TlPrI6 [P2/m] | r2SCAN+rVV10 | unit-cell volume: 357.4 Å³ | number of atoms in the cell: 8
Sr2ZnCd3Al2Si2 [C2] | DFT (PBEsol) | unit-cell volume: 432.2 Å³ | number of formula units Z: 2